First-principles data

compound, symmetry, case, method, remark, result
Na3BP2, "P21/c, No. 14", hydrogen interstitial defect, DD-RSH-CAM, -, transition level above valence band (+1/-1) 1.42 eV; transition level below conduction band (+1/-1) 1.85 eV
rock-salt MgO, -, substitutional scandium impurity at the magnesium site next to the oxygen vacancy, HSE06, at or just beyond a band edge in HSE06, transition level above valence band (0/-1) 6.55 eV; transition level below conduction band (0/-1) -0.01 eV
B-Ta2O5, -, substitutional manganese impurity at the tantalum site, HSE06, -, transition level above valence band (-2/-3) 3.09 eV; transition level below conduction band (-2/-3) 1.61 eV
α-Al2O3, -, substitutional carbon impurity at the oxygen site next to a substitutional carbon impurity at the oxygen site, PBE0, C_O–C_O(+6) may not be converged; C_O–C_O(+4) may not be converged; the host may rearrange around C_O–C_O(+4); a level of C_O–C_O may be missing, transition level above valence band (+6/+4) 1.19 eV
CuMg2InS4, "I-42m, No. 121", sulfur vacancy, DD-RSH-CAM, -, transition level above valence band (+2/0) 1.39 eV; transition level below conduction band (+2/0) 1.94 eV; transition level above valence band (0/-2) 3.21 eV; transition level below conduction band (0/-2) 0.12 eV
wurtzite BeO, P63mc, V on Be's site, HSE06, -, transition level above valence band (+3/+2) 0.41 eV; transition level below conduction band (+3/+2) 9.16 eV; transition level above valence band (+2/+1) 1.78 eV; transition level below conduction band (+2/+1) 7.79 eV; transition level above valence band (+1/0) 5.17 eV; transition level below conduction band (+1/0) 4.40 eV
CdSnSbP, "Cc, No. 9", cadmium vacancy, r2SCAN+rVV10 with HSE06 band edges, further charges may be stable, transition level above valence band (0/-2) 0.23 eV; transition level below conduction band (0/-2) 0.36 eV
beta-TeO3, -, substitutional chlorine impurity at the oxygen site, HSE06, further charges may be stable, transition level above valence band (+1/0) 2.89 eV; transition level below conduction band (+1/0) 0.04 eV
diamond cubic Si, Fd-3m, As on Si's site next to interstitial Si, r2SCAN, As_Si–Si_i(0) has rearranged away from the named sites, transition level above valence band (+1/0) 0.15 eV
Sr4Cu2O7, "P21/c, No. 14", "copper-on-strontium antisite defect, on the 4e position, fractional coordinates 0.29, 0.22, 0.21", HSE06, -, transition level above valence band (+1/0) 0.31 eV; transition level below conduction band (+1/0) 1.86 eV
Ag2HgSiTe3Se, "Cm, No. 8", "tellurium vacancy, 2a (0.32, 0, 0.79)", DD-RSH-CAM, further charges may be stable, transition level above valence band (+2/0) 0.40 eV; transition level below conduction band (+2/0) 0.71 eV
Sr3P14, "P21/c, No. 14", "substitutional carbon impurity at the phosphorus site, on the 4e position, fractional coordinates 0.25, 0.0, 0.68", HSE06, -, transition level above valence band (+1/0) 0.76 eV; transition level below conduction band (+1/0) 1.78 eV; transition level above valence band (0/-1) 0.77 eV; transition level below conduction band (0/-1) 1.77 eV